DFT results

Al₂GaIn₂As₅ (space group #44) / r2SCAN / cell volume V 499.0 Å³ / number of atoms in the cell 20
In₂BaO₄ (space group #14) / r2SCAN0 / unit cell volume 811.4 Å³ / number of formula units Z 8
Ag₂Se₃Mo₃O₁₆ (space group #5) / PBEsol / cell volume V 661.5 Å³ / number of formula units Z 2 / volume per atom 13.78 Å³
Zn₅La₄P (space group #164) / r2SCAN / conventional cell volume (10 atoms) 235.9 Å³
CaTa2O6 (space group Pnma) / r2SCAN0 / volume of the unit cell 441.0 Å³ / number of formula units Z 4
U₄GdN₄S₅ (space group #139) / r2SCAN / unit-cell volume 502.6 Å³ / number of atoms in the cell 28
Rb2PbSnIBr5 (space group Pmmm) / revPBE+D3(BJ) / unit cell volume 418.6 Å³ / number of formula units Z 1
Ca₃GeO₅ (space group #215) / BLYP / cell volume (Z = 1) 136.0 Å³
CdO (space group R3m) / PET-OMAD-S (machine-learned potential) / unit cell volume (hexagonal axes) 388.7 Å³ / number of atoms in the cell 24
Co₂CeRbCl₈ (space group #148) / r2SCAN+U+rVV10 / volume of the unit cell (hexagonal axes, 36 atoms) 982.8 Å³
stannite SnCu₂BeS₄ / B3LYP / unit cell volume (16 atoms) 312.6 Å³ / volume per atom 19.54 Å³
MgNaAs (space group #187) / r2SCAN / volume of the conventional unit cell (Z = 1) 77.38 Å³
V32N3 (space group P2/m) / r2SCAN / unit cell volume (Z = 1) 440.6 Å³
PtNiBa₂O₆ (space group #156) / PET-OMAD-S (machine-learned potential) (remark: doubtful) / volume of the conventional unit cell 140.6 Å³ / number of formula units Z 1 / volume per atom 14.06 Å³
Li3PuSb2 (space group P-3m1) / r2SCAN / volume of the conventional unit cell (Z = 1) 133.3 Å³ / volume per atom 22.22 Å³
Mn₃RbSb₅ (space group #191) / r2SCAN+rVV10 / unit cell volume 234.5 Å³ / number of formula units Z 1 / volume per atom 26.05 Å³